Computed values

crystal & symmetry & case & method & remark & result \\
\hline
InNbO4 & C2/m & In vacancy & r²SCAN with HSE06 band edges & further charges may be stable & E$_c$ − ε(+3/+2) 4.75 eV; ε(+2/+1) − E$_v$ 1.06 eV; E$_c$ − ε(+2/+1) 4.00 eV; ε(+1/-3) − E$_v$ 1.72 eV; E$_c$ − ε(+1/-3) 3.34 eV \\
monoclinic O20 Sn9 Ti1 & No. 12 & Sb atom occupying a Sn lattice site (Sb$_{\mathrm{Sn}}$), 4i site at (0.4, 0, 0.9) & DD-RSH-CAM & - & donor ionization energy (+1/0) 0.02 eV \\
BaMg2P2 & P-3m1 & Mg on Ba's site & r²SCAN+rVV10 with HSE06 band edges & further charges may be stable & E$_c$ − ε(+2/0) 1.72 eV \\
γ-tellurium dioxide & No. 19 & interstitial Cu (Cu$_{\mathrm{i}}$) & r²SCAN with HSE06 band edges & - & E$_c$ − ε(+3/+2) 3.94 eV; ε(+2/+1) − E$_v$ 1.52 eV; E$_c$ − ε(+2/+1) 2.72 eV; ε(+1/-1) − E$_v$ 3.18 eV; E$_c$ − ε(+1/-1) 1.07 eV \\
lithium niobate-type magnesium titanate & - & Mg-site vacancy (V$_{\mathrm{Mg}}$) & r²SCAN with HSE06 band edges & - & E$_c$ − ε(+3/+2) 4.19 eV; E$_c$ − ε(+2/+1) 4.03 eV \\
cubic O6 Sc3 Y1 & No. 206 & N atom occupying an O lattice site (N$_{\mathrm{O}}$) & r²SCAN with HSE06 band edges & further charges may be stable & E$_c$ − ε(+3/+2) 5.01 eV; ε(+2/0) − E$_v$ 1.66 eV; E$_c$ − ε(+2/0) 3.75 eV; acceptor ionization energy (0/-1) 2.16 eV; E$_c$ − ε(0/-1) 3.25 eV \\
triclinic Ga3 N3 O1 Zn1 & No. 1 & S atom occupying a N lattice site (S$_{\mathrm{N}}$), on the 1a site, fractional coordinates 0.15, 0.33, 0.44 & r²SCAN with HSE06 band edges & further charges may be stable & donor ionization energy (+1/0) 0.03 eV \\
weberite-type Y$_3$TaO$_7$ & No. 20 & N atom occupying an O lattice site (N$_{\mathrm{O}}$), Wyckoff site 4b, x = 0, y = 0.43, z = 0.25 & r²SCAN with HSE06 band edges & - & E$_c$ − ε(+3/+2) 4.55 eV \\
cubic indium phosphide & No. 216 & Ge atom occupying an In lattice site (Ge$_{\mathrm{In}}$) & DD-RSH-CAM & - & donor ionization energy (+1/0) 0.00 eV \\
rhombohedral indium gallium zinc oxide & No. 160 & La atom occupying a Zn lattice site (La$_{\mathrm{Zn}}$) & r²SCAN with HSE06 band edges & further charges may be stable & donor ionization energy (+1/0) 0.03 eV \\
orthorhombic pentafluorophenylsilver & No. 63 & S atom occupying a F lattice site (S$_{\mathrm{F}}$), Wyckoff site 8g, x = 0.24, y = 0.4, z = 0.25 & r²SCAN+rVV10 with HSE06 band edges & - & donor ionization energy (+1/0) 3.91 eV; acceptor ionization energy (0/-1) 1.74 eV; E$_c$ − ε(0/-1) 2.26 eV \\
rhombohedral tin sesquioxide & No. 148 & S atom occupying an O lattice site (S$_{\mathrm{O}}$) & r²SCAN+rVV10 with HSE06 band edges & - & donor ionization energy (+1/0) 3.00 eV; ε(0/-2) − E$_v$ 2.57 eV \\